When Sr₂RuNbO₆ (No. 123) is calculated with r2SCAN meta-GGA, the energy above the convex hull is 44 meV atom⁻¹, the E_coh per atom is 5.99 eV per atom, the density of states at the Fermi level is 0.17 per eV per atom, the bare Sommerfeld coefficient is 4.0 mJ/(mol K²) and the volumetric mass density is 6.08 g/cc.

When Yb₅Pd₂ (No. 15) is calculated with r2SCAN meta-GGA, the energy above the convex hull is 0.0 meV atom⁻¹, the E_coh per atom is 3.20 eV per atom, the density of states at the Fermi level is 0.84 per eV per atom, the bare Sommerfeld coefficient is 13.86 mJ/(mol K²), the volumetric mass density is 9.37 g/cc and the E_form (SOC) is -0.594 eV per atom.

We ran r2SCAN meta-GGA on VRh (No. 65) and found that its energy above the convex hull is 19 meV atom⁻¹, its E_coh per atom is 5.48 eV per atom, its density of states at the Fermi level is 0.50 per eV per atom, its bare Sommerfeld coefficient is 2.36 mJ/(mol K²) and its volumetric mass density is 9.41 g/cc.

We ran r2SCAN meta-GGA on Li₂ZrSnSe₄ (No. 10) and found that its energy above the convex hull is 55 meV atom⁻¹, its E_coh per atom is 3.99 eV per atom, its density of states at the Fermi level is 0.11 per eV per atom, its bare Sommerfeld coefficient is 2.08 mJ/(mol K²), its volumetric mass density is 4.99 g/cc and its E_form (SOC) is -1.211 eV per atom.

We ran r2SCAN meta-GGA on ScCu₂Zn (No. 194) and found that its energy above the convex hull is 6 meV atom⁻¹, its E_coh per atom is 3.60 eV per atom, its density of states at the Fermi level is 0.61 per eV per atom, its bare Sommerfeld coefficient is 5.80 mJ/(mol K²) and its volumetric mass density is 6.55 g/cc.

When Ti₄Rh₃Cu₄ (No. 71) is calculated with r2SCAN meta-GGA, the energy above the convex hull is 25 meV atom⁻¹, the E_coh per atom is 5.06 eV per atom, the density of states at the Fermi level is 0.59 per eV per atom, the bare Sommerfeld coefficient is 15.2 mJ/(mol K²) and the volumetric mass density is 8.27 g/cc.

We ran r2SCAN meta-GGA on tetragonal TiIr and found that its energy above the convex hull is 24 meV atom⁻¹, its E_coh per atom is 6.84 eV per atom, its density of states at the Fermi level is 0.93 per eV per atom, its bare Sommerfeld coefficient is 4.40 mJ/(mol K²), its volumetric mass density is 13.41 g/cc and its E_form (SOC) is -0.927 eV per atom.

We ran r2SCAN meta-GGA on LaCe₃Ac₂N₆ (No. 12) and found that its energy above the convex hull is 21 meV atom⁻¹, its E_coh per atom is 5.82 eV per atom, its density of states at the Fermi level is 0.62 per eV per atom, its bare Sommerfeld coefficient is 17.6 mJ/(mol K²), its volumetric mass density is 8.41 g/cc and its E_form (SOC) is -1.519 eV per atom.

When HfCu₂P₂ (No. 164) is calculated with r2SCAN meta-GGA, the energy above the convex hull is 0.0 meV atom⁻¹, the E_coh per atom is 4.90 eV per atom, the density of states at the Fermi level is 0.10 per eV per atom, the bare Sommerfeld coefficient is 1.20 mJ/(mol K²), the volumetric mass density is 8.03 g/cc and the E_form (SOC) is -0.709 eV per atom.

When Y₃CuGa₃Si₂ (No. 189) is calculated with r2SCAN meta-GGA, the energy above the convex hull is 120 meV atom⁻¹, the E_coh per atom is 4.45 eV per atom, the density of states at the Fermi level is 0.35 per eV per atom, the bare Sommerfeld coefficient is 7.47 mJ/(mol K²) and the volumetric mass density is 5.76 g/cc.

When Zr2TiPd9 (P4/mmm) is calculated with r2SCAN meta-GGA, the energy above the convex hull is 19 meV atom⁻¹, the E_coh per atom is 5.18 eV per atom, the density of states at the Fermi level is 0.19 per eV per atom, the bare Sommerfeld coefficient is 5.4 mJ/(mol K²) and the volumetric mass density is 10.55 g/cc.

When ZrMn2GeC (Cmcm) is calculated with r2SCAN meta-GGA, the energy above the convex hull is 132 meV atom⁻¹, the E_coh per atom is 5.11 eV per atom, the density of states at the Fermi level is 0.41 per eV per atom, the bare Sommerfeld coefficient is 4.90 mJ/(mol K²) and the volumetric mass density is 6.87 g/cc.

We ran r2SCAN meta-GGA on Sr₃PtAu₂ (No. 65) and found that its energy above the convex hull is 66 meV atom⁻¹, its E_coh per atom is 3.78 eV per atom, its density of states at the Fermi level is 0.55 per eV per atom, its bare Sommerfeld coefficient is 7.74 mJ/(mol K²), its volumetric mass density is 8.90 g/cc and its E_form (SOC) is -0.759 eV per atom.

When YPd₃P₂ (No. 12) is calculated with r2SCAN meta-GGA, the energy above the convex hull is 25 meV atom⁻¹, the E_coh per atom is 4.82 eV per atom, the density of states at the Fermi level is 0.34 per eV per atom, the bare Sommerfeld coefficient is 4.74 mJ/(mol K²) and the volumetric mass density is 7.92 g/cc.

We ran r2SCAN meta-GGA on SrLaNi₄ (No. 216) and found that its energy above the convex hull is 124 meV atom⁻¹, its E_coh per atom is 4.14 eV per atom, its density of states at the Fermi level is 0.87 per eV per atom, its bare Sommerfeld coefficient is 12.24 mJ/(mol K²) and its volumetric mass density is 7.82 g/cc.

When NiRh18Zn10B8 (P4/mbm) is calculated with r2SCAN meta-GGA, the energy above the convex hull is 26 meV atom⁻¹, the E_coh per atom is 4.95 eV per atom, the density of states at the Fermi level is 0.28 per eV per atom, the bare Sommerfeld coefficient is 24.8 mJ/(mol K²) and the volumetric mass density is 9.87 g/cc.